Computed values

According to SevenNet-l3i5 (machine-learned potential), Ti$_2$CuPtGa$_2$ in P$\bar{6}$m2, No. 187 has a modulus of rigidity (Hill average) of 28.84 GPa, an aggregate Young's modulus Y (VRH) of 80.99 GPa, an elastic stiffness coefficient c$_{11}$ of 214.3 GPa, an elastic stiffness coefficient c$_{12}$ of 164.9 GPa, an elastic stiffness coefficient c$_{13}$ of 106.8 GPa and an elastic stiffness coefficient c$_{33}$ of 145.2 GPa. At the PET-OMAD-S (machine-learned potential) level, MgSbAs in Cmc2$_1$, No. 36 shows a modulus of rigidity (Hill average) of 23.53 GPa, an aggregate Young's modulus Y (VRH) of 60.51 GPa, a maximum zone-centre vibrational frequency of the computational cell of 275.9 cm⁻¹, an enthalpy of mixing ΔH$_{mix}$ from the Cmce end members MgSb$_2$ and MgAs$_2$ of 11.29 meV atom⁻¹, a Voigt-Reuss-Hill Poisson ratio ν$_{VRH}$ of 0.286 and a longitudinal acoustic velocity (polycrystalline average) of 3.963 km/s. At the EAM (force field) level, TaNi$_7$ in Fm$\bar{3}$m, No. 225 shows a modulus of rigidity (Hill average) of 89.55 GPa, an aggregate Young's modulus Y (VRH) of 233.4 GPa, an elastic stiffness coefficient c$_{11}$ of 272.3 GPa, an elastic stiffness coefficient c$_{12}$ of 160.0 GPa, an elastic stiffness coefficient c$_{44}$ of 122.5 GPa and a Voigt-Reuss-Hill Poisson ratio ν$_{VRH}$ of 0.303. At the PET-MAD-S 1.6 (machine-learned potential) level, Na$_2$LaBiTe$_4$ in P2/m, No. 10 shows a modulus of rigidity (Hill average) of 17.30 GPa, an aggregate Young's modulus Y (VRH) of 43.91 GPa, a Voigt-Reuss-Hill Poisson ratio ν$_{VRH}$ of 0.269, a longitudinal acoustic velocity (polycrystalline average) of 3.136 km/s, a transverse wave speed c$_T$ in a polycrystalline solid of 1.763 km/s and a Debye characteristic temperature from elastic data of 180.8 K. At the PET-OMat-S (machine-learned potential) level, ordered Mg$_{0.5}$Cd$_{0.5}$CoO$_2$ in Cmmm, No. 65 shows a modulus of rigidity (Hill average) of 61.84 GPa, an aggregate Young's modulus Y (VRH) of 163.3 GPa, a Voigt-Reuss-Hill Poisson ratio ν$_{VRH}$ of 0.320, a longitudinal acoustic velocity (polycrystalline average) of 6.172 km/s, a transverse wave speed c$_T$ in a polycrystalline solid of 3.175 km/s and a Debye characteristic temperature from elastic data of 479.2 K. According to Stillinger-Weber (force field), HgZn$_2$SeTe$_2$ in Pm, No. 6 has a modulus of rigidity (Hill average) of 22.13 GPa, an aggregate Young's modulus Y (VRH) of 58.91 GPa and a Voigt-Reuss-Hill Poisson ratio ν$_{VRH}$ of 0.331. At the r2SCAN level, Yb$_2$PdPtSb$_2$ in P$\bar{4}$m2, No. 115 (periodic 1/1 multilayer) shows a modulus of rigidity (Hill average) of 37.03 GPa, an aggregate Young's modulus Y (VRH) of 97.50 GPa, a Voigt-Reuss-Hill Poisson ratio ν$_{VRH}$ of 0.317, a longitudinal acoustic velocity (polycrystalline average) of 3.638 km/s, a transverse wave speed c$_T$ in a polycrystalline solid of 1.885 km/s and a Debye characteristic temperature from elastic data of 218.8 K. At the r2SCAN level, InAl5Sb6 in R3 shows a modulus of rigidity (Hill average) of 29.96 GPa, an aggregate Young's modulus Y (VRH) of 75.75 GPa, an elastic stiffness coefficient c$_{11}$ of 97.44 GPa, an elastic stiffness coefficient c$_{12}$ of 36.24 GPa and an elastic stiffness coefficient c$_{13}$ of 25.20 GPa. According to MEAM (force field), Mn$_2$FeCoNi$_8$ in Fmmm, No. 69 (remark: not the ground state) has a modulus of rigidity (Hill average) of 74.97 GPa, an aggregate Young's modulus Y (VRH) of 197.9 GPa, a maximum zone-centre vibrational frequency of the computational cell of 300.7 cm⁻¹, an enthalpy of mixing ΔH$_{mix}$ from the Pmmm end members MnCoNi$_4$ and MnFeNi$_4$ of 3.080 meV atom⁻¹, a Voigt-Reuss-Hill Poisson ratio ν$_{VRH}$ of 0.320 and a longitudinal acoustic velocity (polycrystalline average) of 5.775 km/s. According to PET-OMAD-S+D3(BJ) (machine-learned potential), ordered MgSn$_{0.5}$Si$_{0.5}$N$_2$ in Pm, No. 6 (periodic 2/2 multilayer) has a modulus of rigidity (Hill average) of 68.03 GPa, an aggregate Young's modulus Y (VRH) of 177.4 GPa, a Voigt-Reuss-Hill Poisson ratio ν$_{VRH}$ of 0.304, a longitudinal acoustic velocity (polycrystalline average) of 7.471 km/s, a transverse wave speed c$_T$ in a polycrystalline solid of 3.967 km/s and a Debye characteristic temperature from elastic data of 575.3 K. At the PET-OMat-S (machine-learned potential) level, KIn$_2$GaI$_4$ in P2/m, No. 10 shows a modulus of rigidity (Hill average) of 5.92 GPa, an aggregate Young's modulus Y (VRH) of 15.50 GPa, a Voigt-Reuss-Hill Poisson ratio ν$_{VRH}$ of 0.309, a longitudinal acoustic velocity (polycrystalline average) of 2.284 km/s, a transverse wave speed c$_T$ in a polycrystalline solid of 1.201 km/s and a Debye characteristic temperature from elastic data of 114.3 K. According to PET-OMat-S (machine-learned potential), Mg$_3$NbN$_3$ in Cmcm, No. 63 has a modulus of rigidity (Hill average) of 49.17 GPa, an aggregate Young's modulus Y (VRH) of 127.6 GPa, a maximum zone-centre vibrational frequency of the computational cell of 802.6 cm⁻¹, a Voigt-Reuss-Hill Poisson ratio ν$_{VRH}$ of 0.298, a longitudinal acoustic velocity (polycrystalline average) of 6.784 km/s and a transverse wave speed c$_T$ in a polycrystalline solid of 3.641 km/s. According to PET-OMat-S (machine-learned potential), Mg$_2$YAs$_2$ in P$\bar{3}$m1, No. 164 has a modulus of rigidity (Hill average) of 31.73 GPa, an aggregate Young's modulus Y (VRH) of 81.89 GPa, an elastic stiffness coefficient c$_{11}$ of 102.5 GPa, an elastic stiffness coefficient c$_{12}$ of 45.07 GPa, an elastic stiffness coefficient c$_{13}$ of 48.67 GPa and an elastic stiffness coefficient c$_{33}$ of 96.07 GPa. At the PET-MAD-S 1.6 (machine-learned potential) level, RbK4CuAs2 in R-3m, rhombohedral (lattice fixed to that of RbK4CuSb2) shows a modulus of rigidity (Hill average) of 5.97 GPa, an aggregate Young's modulus Y (VRH) of 15.04 GPa, an elastic stiffness coefficient c$_{11}$ of 23.06 GPa, an elastic stiffness coefficient c$_{12}$ of 9.56 GPa, an elastic stiffness coefficient c$_{13}$ of 4.41 GPa and an elastic stiffness coefficient c$_{33}$ of 14.73 GPa. At the PBEsol level, Rb2AgBi in Cmcm shows a modulus of rigidity (Hill average) of 6.88 GPa, an aggregate Young's modulus Y (VRH) of 17.97 GPa, a Voigt-Reuss-Hill Poisson ratio ν$_{VRH}$ of 0.307, a longitudinal acoustic velocity (polycrystalline average) of 2.158 km/s and a transverse wave speed c$_T$ in a polycrystalline solid of 1.140 km/s. At the LDA level, ordered In$_{0.75}$Al$_{0.25}$As$_{0.75}$Sb$_{0.25}$ in Pm, No. 6 shows a modulus of rigidity (Hill average) of 28.16 GPa, an aggregate Young's modulus Y (VRH) of 72.71 GPa, a Voigt-Reuss-Hill Poisson ratio ν$_{VRH}$ of 0.291, a Vickers hardness predicted by an empirical model of 4.252 GPa, a longitudinal acoustic velocity (polycrystalline average) of 4.215 km/s and a transverse wave speed c$_T$ in a polycrystalline solid of 2.288 km/s. According to PET-OMat-S (machine-learned potential), HgMnTe2 in P3m1 (remark: not the ground state) has a modulus of rigidity (Hill average) of 11.71 GPa, an aggregate Young's modulus Y (VRH) of 31.59 GPa, an elastic stiffness coefficient c$_{11}$ of 51.83 GPa, an elastic stiffness coefficient c$_{12}$ of 30.31 GPa, an elastic stiffness coefficient c$_{13}$ of 22.06 GPa and an elastic stiffness coefficient c$_{33}$ of 60.35 GPa. At the r2SCAN level, Pb2SSe in R-3m shows a modulus of rigidity (Hill average) of 30.75 GPa, an aggregate Young's modulus Y (VRH) of 77.71 GPa, an elastic stiffness coefficient c$_{11}$ of 93.69 GPa, an elastic stiffness coefficient c$_{12}$ of 29.18 GPa and an elastic stiffness coefficient c$_{13}$ of 41.81 GPa. According to PET-OMat-S (machine-learned potential), TiPt$_5$P in P4/mmm, No. 123 has a modulus of rigidity (Hill average) of 70.75 GPa, an aggregate Young's modulus Y (VRH) of 191.1 GPa, an elastic stiffness coefficient c$_{11}$ of 294.9 GPa, an elastic stiffness coefficient c$_{12}$ of 178.0 GPa, an elastic stiffness coefficient c$_{13}$ of 163.4 GPa and an elastic stiffness coefficient c$_{33}$ of 318.1 GPa. At the SevenNet-l3i5+D3(BJ) (machine-learned potential) level, ordered Cd$_{0.6}$Hg$_{0.4}$Se$_{0.8}$Te$_{0.2}$ in Imm2, No. 44 shows a modulus of rigidity (Hill average) of 10.98 GPa, an aggregate Young's modulus Y (VRH) of 30.49 GPa, a Voigt-Reuss-Hill Poisson ratio ν$_{VRH}$ of 0.388, a longitudinal acoustic velocity (polycrystalline average) of 3.039 km/s, a transverse wave speed c$_T$ in a polycrystalline solid of 1.299 km/s and a Debye characteristic temperature from elastic data of 140.4 K. According to MACE-MPA-0 (machine-learned potential), Ti$_2$W$_3$C$_5$ in Amm2, No. 38 has a modulus of rigidity (Hill average) of 155.7 GPa, an aggregate Young's modulus Y (VRH) of 407.3 GPa, a Voigt-Reuss-Hill Poisson ratio ν$_{VRH}$ of 0.308, a longitudinal acoustic velocity (polycrystalline average) of 7.067 km/s, a transverse wave speed c$_T$ in a polycrystalline solid of 3.724 km/s and a Debye characteristic temperature from elastic data of 566.8 K. At the PET-OMat-S (machine-learned potential) level, Cu3BrI2 in Imm2 shows a modulus of rigidity (Hill average) of 12.92 GPa, an aggregate Young's modulus Y (VRH) of 35.10 GPa, a Voigt-Reuss-Hill Poisson ratio ν$_{VRH}$ of 0.358, a longitudinal acoustic velocity (polycrystalline average) of 3.256 km/s, a transverse wave speed c$_T$ in a polycrystalline solid of 1.530 km/s and a Debye characteristic temperature from elastic data of 172.4 K. According to PET-OMAD-S (machine-learned potential), B$_7$N$_2$P$_3$As$_2$ in R3m, No. 160 has a modulus of rigidity (Hill average) of 112.4 GPa, an aggregate Young's modulus Y (VRH) of 277.9 GPa, an elastic stiffness coefficient c$_{11}$ of 291.4 GPa, an elastic stiffness coefficient c$_{12}$ of 133.0 GPa, an elastic stiffness coefficient c$_{13}$ of 70.50 GPa and an elastic stiffness coefficient c$_{33}$ of 462.1 GPa. At the PET-MAD-S 1.6 (machine-learned potential) level, Mo$_3$PtGeSi$_3$ in P4mm, No. 99 shows a modulus of rigidity (Hill average) of 63.14 GPa, an aggregate Young's modulus Y (VRH) of 171.6 GPa, an elastic stiffness coefficient c$_{11}$ of 254.7 GPa, an elastic stiffness coefficient c$_{12}$ of 175.1 GPa, an elastic stiffness coefficient c$_{13}$ of 165.4 GPa and an elastic stiffness coefficient c$_{33}$ of 305.7 GPa.